DFT results

* Rh₂(TeO₃)₃ (P6₃/m, #176): r2SCAN meta-GGA modulus of rigidity 16 GPa, Young's modulus (Y) 43 GPa
* Sc₃Mn₂Ga₆ (Pnma, #62): r2SCAN meta-GGA modulus of rigidity 55.0 GPa, Young's modulus (Y) 136 GPa, Poisson coefficient 0.24, mass density 5.96 g/cm³, hydrostatic bulk modulus 86.1 GPa, universal anisotropy index A^U 0.14
* Ba₂Mn(OH)₆ (P2₁/c, #14): r²SCAN+U modulus of rigidity 20 GPa, Young's modulus (Y) 53 GPa
* Hg₂SiTe₄ (I4̄, #82): r²SCAN+rVV10 modulus of rigidity 17 GPa, Young's modulus (Y) 44 GPa
* double perovskite Bi₂FeCrO₆: r²SCAN+U modulus of rigidity 58.0 GPa, Young's modulus (Y) 151 GPa, Poisson coefficient 0.30, mass density 8.42 g/cm³, hydrostatic bulk modulus 120 GPa, universal anisotropy index A^U 0.64
* MnFe3Si8 (P4/mmm): r2SCAN meta-GGA modulus of rigidity 125 GPa, Young's modulus (Y) 309 GPa, Poisson coefficient 0.23, mass density 4.99 g/cm³, hydrostatic bulk modulus 188 GPa, universal anisotropy index A^U 0.29
* Ti₂CrPt (Fm3̄m, #225): r2SCAN meta-GGA modulus of rigidity 80.6 GPa, Young's modulus (Y) 213 GPa, Poisson coefficient 0.32, mass density 9.83 g/cm³, hydrostatic bulk modulus 202 GPa, universal anisotropy index A^U 0.60
* Rh₁₂GaB₆ (Im3̄, #204): r2SCAN meta-GGA modulus of rigidity 72.3 GPa, Young's modulus (Y) 197 GPa, Poisson coefficient 0.36, mass density 10.4 g/cm³, hydrostatic bulk modulus 235 GPa, universal anisotropy index A^U 0.06
* C6H10MnN8O (P-1): r²SCAN+rVV10 modulus of rigidity 9.3 GPa, Young's modulus (Y) 23.9 GPa, Poisson coefficient 0.29, mass density 1.76 g/cm³, hydrostatic bulk modulus 18.3 GPa, universal anisotropy index A^U 2.1
* Ca₂Ti₃O₈ (C2/m, #12): r2SCAN meta-GGA modulus of rigidity 57.8 GPa, Young's modulus (Y) 153 GPa, Poisson coefficient 0.32, mass density 3.65 g/cm³, hydrostatic bulk modulus 138 GPa, universal anisotropy index A^U 0.84
* C₁₂H₁₁BNF₃ (P1, #1): r²SCAN+rVV10 modulus of rigidity 5 GPa, Young's modulus (Y) 12 GPa
* Sr₂Ca₂Mn₃TiO₁₂ (Pm, #6): r²SCAN+U modulus of rigidity 108 GPa, Young's modulus (Y) 273 GPa, Poisson coefficient 0.26, mass density 5.03 g/cm³, hydrostatic bulk modulus 188 GPa, universal anisotropy index A^U 0.06